First-principles data

Compound; Symmetry; Method; Average interband ε₂ between 800 and 2500 nm
In2BiTe; Cmcm; r2SCAN+rVV10; 23
SrAgSn2; Cmcm; r²SCAN; 18
GdFe2B2; I4/mmm; r²SCAN; 29
Y3Co2Ni; P4/mmm; r²SCAN; 17
ScRhZn2; I4/mmm; r²SCAN; 8.2
NiIr3Ge4; Pm; r²SCAN; 18
Fe2Zn3; I4/mmm; r²SCAN; 33
Mg3Ru5P4; Pm; r²SCAN; 30
BaAcPd2P2; P-3m1; r²SCAN; 9.9
Zr4GaAsN2; P-6m2; r²SCAN; 35
Ca2Rh2InSn3; Cm; r²SCAN; 27
Ba2ZnIn2; C2/m; r²SCAN; 26
Sr2RhPdSn4; Amm2; r²SCAN; 22
Pd2Au6Bi; C2/m; r²SCAN; 54
KLi2Au2As2; R-3m; r²SCAN; 7.0
Ag7Zn2Al2; Imm2; r²SCAN; 36
Mg4RuIrSi2; P-6m2; r²SCAN; 10
Sc4Rh2PtAu; R-3m; r²SCAN; 17
Zr5Co4Ru; P4/mmm; r²SCAN; 22
SrRhBN; P4/nmm; r²SCAN; 9.4
La2Ni2Te; P-6m2; r2SCAN+rVV10; 17
PtCu2Au8; C2/m; r²SCAN; 13
Mg2Co5SiB2; P4/mbm; r²SCAN; 29
Y3ScAl8; P3m1; r²SCAN; 36